DFT results

## P-6m2 MoP(10-10) on P42/mnm FeF2(001)
r²SCAN+rVV10 results
remark: this method failed a lab check: work of separation
work of separation (WoS): 1.52 J/m^2

## Pd(100) on top of BaSnO<sub>3</sub>(100)
r²SCAN+rVV10 results
remark: this method failed a lab check: work of separation
work of separation (WoS): 1.87 J/m^2

## Ta<sub>2</sub>N(11-2-1) on top of TbAs(100)
r²SCAN+rVV10 results
work of separation (WoS): 2.01 J/m^2
minimum distance across the interface d<sub>min</sub>: 2.47 Å
contact potential: 0.34 eV

## I4/mmm Na2HgO2(001) on P42/mnm SnO2(100)
r²SCAN+rVV10 results
work of separation (WoS): 0.412 J/m^2
minimum distance across the interface d<sub>min</sub>: 2.44 Å
interface dipole potential: -2.27 eV

## Ta(100) on top of MgO(100)
r²SCAN+rVV10 results
remark: this method failed a lab check: work of separation
work of separation (WoS): 0.91 J/m^2

## Ta<sub>2</sub>O<sub>5</sub>(100) on top of BaSiN<sub>2</sub>(010)
r²SCAN+rVV10 results
work of separation (WoS): 0.64 J/m^2
minimum distance across the interface d<sub>min</sub>: 2.97 Å
interface dipole potential: 2.26 eV

## Zr(0001)/Si<sub>2</sub>N<sub>2</sub>O(010) stack
r²SCAN+rVV10 results
remark: this method failed its lab check
interfacial cleavage energy: 3.21 J/m^2
adhesion energy W<sub>ad</sub> (capped at twice the metal's surface energy): 3.21 J/m^2
wetting angle θ: 50 °

## Co<sub>2</sub>B(101) on top of BaZnOS(010)
r²SCAN+rVV10 results
remark: this method failed a lab check: work of separation
work of separation (WoS): 1.34 J/m^2